compound, space group, case, method, remark, result
Ta4W5, P-3m1, -, r²SCAN, "metallic, and in good metals electrons carry most of the heat", electronic heat conductivity λe at 300 K by the Wiedemann–Franz–Lorenz law 110 W/(m K); bulk/shear modulus ratio 2.95; longitudinal sound velocity 4.60 km/s; sound velocity vT (shear mode) 2.22 km/s; mean sound velocity vm 2.50 km/s; TD 291 K; minimum lattice thermal conductivity κ_min 0.77 W/(m K)
Hf2TiAl, Pmma, -, r²SCAN, -, lightness (L*) 80; CIELAB a* 0.00; colour coordinate b* 4; colour coordinate C* (CIELAB) 5
BaF2, P6_3/mmc, at 16 GPa, HSE06, -, conduction-band effective mass 0.52 m₀
Pb3Ga10GeO20, C2/m, -, r²SCAN, without LO-TO splitting, top zone-centre optical mode 794 1/cm
La3Pt4Sb4, Immm, -, r²SCAN, -, ρλ figure of merit along the worst transport axis 124 ×10⁻¹⁶ Ω m²
L1₁-ordered PtCu, -, -, r²SCAN, -, bulk modulus K 219 GPa
trirutile Ta2VO6, -, "ruthenium substituting for tantalum, 1 in 8", PBEsol, not the ground state, M_tot per cell 9 Bohr magnetons; highest spin moment of any atom 1.719 Bohr magnetons
I4/mmm HfH2(101) on Cm AlGa3N4(010) [wurtzite (11-20)], -, -, r2SCAN+rVV10, this method failed a lab check: work of separation, W_sep 1.90 J m-2
KTlSiF6, P312, -, r2SCAN+SOC, -, spin-orbit-induced spin splitting in the valence band 0.00 meV; conduction-band spin splitting Δc 0.00 meV
Ag2Hg7P8I6, C2/m, -, r2SCAN+rVV10, -, bulk modulus K 54 GPa
MnFePtAl, F-43m, -, r²SCAN, -, shortest Fe–Al distance 2.61 Å; shortest Mn–Fe distance 2.61 Å; shortest Mn–Pt distance 2.61 Å
LiCoC4O4, P-43m, "boron substituting for carbon, 25% B", SCAN, -, M_tot per cell 1 Bohr magnetons; highest spin moment of any atom 0.536 Bohr magnetons
AgCrTiS4, I2_12_12_1, -, r²SCAN, -, main component Vzz of the EFG tensor at Ag -1.83 ×10²¹ V/m²; quadrupole asymmetry parameter for silver 0.44; main component Vzz of the EFG tensor at Cr -0.95 ×10²¹ V/m²; quadrupole asymmetry parameter for chromium 0.27; Cr quadrupolar coupling constant CQ (absolute value) 3.45 MHz; max. NQR freq. (Cr) 1.75 MHz
BaSrMnWO6, F-43m, -, r2SCAN+U, -, Ba 5p orbital occupancy per atom 5.9; barycentre of the filled part of the Ba 5p band referenced to the valence band edge Ev -11.70 eV; Mn 3d orbital occupancy per atom 5.2; barycentre of the filled part of the Mn 3d band referenced to the valence band edge Ev -2.15 eV; W 5d orbital occupancy per atom 3.0; barycentre of the filled part of the W 5d band referenced to the valence band edge Ev -5.44 eV
Ba3(PO4)2, R-3m, temperature: 300, "Boltzmann equation in PET-MAD, on a structure that the potential relaxed and DFT didn't", -, "average κL at 300 K (MLIP, BTE) 1.81 W/(m K); lattice thermal conductivity (LTC) along the highest-LTC direction, MLFF-based BTE, 300 K 2.15 W/(m K); lattice contribution to the thermal conductivity at 300 K, minimized over direction (Boltzmann equation, ML interatomic potential) 1.64 W/(m K); κL anisotropy (max/min) at 300 K from the phonon BTE with an ML potential 1.31; mean phonon thermal conductivity κph at 300 K for isotopically pure material (Boltzmann transport, machine-learned force field) 1.82 W/(m K); average phonon broadening relative to mode frequency at 300 K from the BTE with a machine-learning force field 3.38 %"
(012) Ni3PtSi4 surface, P2_1/m, "outermost layer 4 Si, subsurface Ni3Pt", r²SCAN, -, tensile surface stress τ averaged over in-plane directions 0.1 N/m